1. BaSrPtAg [Amm2]: DFT-r2SCAN V_zz(Ba) 2.66 ×10²¹ V/m², Ba-site field-gradient asymmetry parameter 0.59, magnitude of the Ba quadrupole coupling constant 15.2 MHz, highest-frequency Ba NQR line 8.01 MHz, V_zz(Sr) 3.23 ×10²¹ V/m², Sr-site field-gradient asymmetry parameter 0.65
2. ZrNbW6 [P4/mmm]: DFT-r2SCAN V_zz(Zr) 0.64 ×10²¹ V/m², Zr-site field-gradient asymmetry parameter 0.00, magnitude of the Zr quadrupole coupling constant 2.74 MHz, highest-frequency Zr NQR line 0.822 MHz, V_zz(Nb) -0.69 ×10²¹ V/m², Nb-site field-gradient asymmetry parameter 0.00
3. Ag2CrF8 [P-1]: DFT-r2SCAN V_zz(Ag) 16.1 ×10²¹ V/m², Ag-site field-gradient asymmetry parameter 0.64, V_zz(Cr) -7.27 ×10²¹ V/m², Cr-site field-gradient asymmetry parameter 0.33, magnitude of the Cr quadrupole coupling constant 26.4 MHz, highest-frequency Cr NQR line 13.4 MHz
4. CsCrV2O7 [P2/c]: r2SCAN+U V_zz(Cs) 7.33 ×10²¹ V/m², Cs-site field-gradient asymmetry parameter 0.20, magnitude of the Cs quadrupole coupling constant 0.608 MHz, highest-frequency Cs NQR line 0.130 MHz, V_zz(Cr) -3.27 ×10²¹ V/m², Cr-site field-gradient asymmetry parameter 0.84
5. NaAg2SbCl8 [P-1]: r2SCAN+rVV10 V_zz(Na) -1.45 ×10²¹ V/m², Na-site field-gradient asymmetry parameter 0.41, magnitude of the Na quadrupole coupling constant 3.64 MHz, highest-frequency Na NQR line 1.87 MHz, V_zz(Ag) 9.78 ×10²¹ V/m², Ag-site field-gradient asymmetry parameter 0.50
6. Ti3TaRu2 [P4/mmm]: DFT-r2SCAN V_zz(Ta) 10.6 ×10²¹ V/m², Ta-site field-gradient asymmetry parameter 0.00, magnitude of the Ta quadrupole coupling constant 810 MHz, highest-frequency Ta NQR line 173 MHz, V_zz(Ru) -0.63 ×10²¹ V/m², Ru-site field-gradient asymmetry parameter 0.00
7. AgHg2AlTe4 [I-42m]: r2SCAN+rVV10 V_zz(Te) -16.7 ×10²¹ V/m², Te-site field-gradient asymmetry parameter 0.21
8. La2Zn2Al [C2/m]: DFT-r2SCAN V_zz(Al) 0.63 ×10²¹ V/m², Al-site field-gradient asymmetry parameter 0.84, magnitude of the Al quadrupole coupling constant 2.25 MHz, highest-frequency Al NQR line 0.609 MHz
9. nickel diarsenide (NiAs2) [Pbca]: DFT-r2SCAN V_zz(Ni) -1.73 ×10²¹ V/m², Ni-site field-gradient asymmetry parameter 0.67, magnitude of the Ni quadrupole coupling constant 6.78 MHz, highest-frequency Ni NQR line 3.64 MHz
10. CsInThBr6 [P-31c]: r2SCAN+rVV10 V_zz(Br) 8.91 ×10²¹ V/m², Br-site field-gradient asymmetry parameter 0.54, magnitude of the Br quadrupole coupling constant 66.5 MHz, highest-frequency Br NQR line 34.8 MHz
11. MgPd2Au5 [Pbam]: DFT-r2SCAN V_zz(Mg) 0.53 ×10²¹ V/m², Mg-site field-gradient asymmetry parameter 0.28, magnitude of the Mg quadrupole coupling constant 2.54 MHz, highest-frequency Mg NQR line 0.750 MHz, V_zz(Pd) -2.74 ×10²¹ V/m², Pd-site field-gradient asymmetry parameter 0.17
12. Sr8Ir2In [C2/m]: DFT-r2SCAN V_zz(In) -4.08 ×10²¹ V/m², In-site field-gradient asymmetry parameter 0.09, magnitude of the In quadrupole coupling constant 76.2 MHz, highest-frequency In NQR line 12.7 MHz
13. BaRhIrB2 [I-4m2]: DFT-r2SCAN V_zz(Ba) -21.0 ×10²¹ V/m², Ba-site field-gradient asymmetry parameter 0.00, magnitude of the Ba quadrupole coupling constant 120 MHz, highest-frequency Ba NQR line 59.8 MHz, V_zz(Rh) 9.79 ×10²¹ V/m², Rh-site field-gradient asymmetry parameter 0.00
14. TiNb7 [I4/mmm]: DFT-r2SCAN V_zz(Ti) 0.17 ×10²¹ V/m², Ti-site field-gradient asymmetry parameter 0.00, magnitude of the Ti quadrupole coupling constant 1.00 MHz, highest-frequency Ti NQR line 0.214 MHz
15. ScMoO4 [Pbcn]: r2SCAN+U V_zz(Sc) 3.16 ×10²¹ V/m², Sc-site field-gradient asymmetry parameter 0.63, magnitude of the Sc quadrupole coupling constant 16.8 MHz, highest-frequency Sc NQR line 3.46 MHz, V_zz(Mo) -8.56 ×10²¹ V/m², Mo-site field-gradient asymmetry parameter 0.40
16. LuNiBC [P4/nmm]: DFT-r2SCAN V_zz(C) -1.54 ×10²¹ V/m², C-site field-gradient asymmetry parameter 0.00
17. RbCd(NO2)3 [R3]: DFT-r2SCAN V_zz(Rb) -0.44 ×10²¹ V/m², Rb-site field-gradient asymmetry parameter 0.00, magnitude of the Rb quadrupole coupling constant 1.40 MHz, highest-frequency Rb NQR line 0.702 MHz, V_zz(Cd) -2.42 ×10²¹ V/m², Cd-site field-gradient asymmetry parameter 0.00
18. C10H14LiN5O3 [P-1]: r2SCAN+rVV10 V_zz(Li) -0.057 ×10²¹ V/m², Li-site field-gradient asymmetry parameter 0.82, magnitude of the Li quadrupole coupling constant 0.055 MHz, highest-frequency Li NQR line 0.031 MHz
19. Ta10Ge6C [P-31m]: DFT-r2SCAN V_zz(Ge) 9.25 ×10²¹ V/m², Ge-site field-gradient asymmetry parameter 0.84, magnitude of the Ge quadrupole coupling constant 43.9 MHz, highest-frequency Ge NQR line 6.87 MHz, V_zz(C) -0.12 ×10²¹ V/m², C-site field-gradient asymmetry parameter 0.00
20. C8H6ClNO [P21/c]: r2SCAN+rVV10 V_zz(O) -13.5 ×10²¹ V/m², O-site field-gradient asymmetry parameter 0.41, magnitude of the O quadrupole coupling constant 8.36 MHz, highest-frequency O NQR line 2.43 MHz, V_zz(N) -6.02 ×10²¹ V/m², N-site field-gradient asymmetry parameter 0.38
21. BaSr4Ca8 [C2/m]: DFT-r2SCAN V_zz(Ba) -1.73 ×10²¹ V/m², Ba-site field-gradient asymmetry parameter 0.97, magnitude of the Ba quadrupole coupling constant 9.88 MHz, highest-frequency Ba NQR line 5.66 MHz
22. LiAc2RuO6 [C2/m]: DFT-r2SCAN V_zz(Li) 0.038 ×10²¹ V/m², Li-site field-gradient asymmetry parameter 0.55, magnitude of the Li quadrupole coupling constant 0.037 MHz, highest-frequency Li NQR line 0.020 MHz, V_zz(Ac) -11.7 ×10²¹ V/m², Ac-site field-gradient asymmetry parameter 0.96
23. LaRhIr2Ga4 [R-3m]: DFT-r2SCAN V_zz(La) 1.45 ×10²¹ V/m², La-site field-gradient asymmetry parameter 0.00, magnitude of the La quadrupole coupling constant 7.24 MHz, highest-frequency La NQR line 1.55 MHz, V_zz(Rh) -1.68 ×10²¹ V/m², Rh-site field-gradient asymmetry parameter 0.00
24. Rh2AgGa2 [P4/mbm]: DFT-r2SCAN V_zz(Rh) -7.70 ×10²¹ V/m², Rh-site field-gradient asymmetry parameter 0.11, V_zz(Ag) 2.20 ×10²¹ V/m², Ag-site field-gradient asymmetry parameter 0.00, V_zz(Ga) -4.13 ×10²¹ V/m², Ga-site field-gradient asymmetry parameter 0.58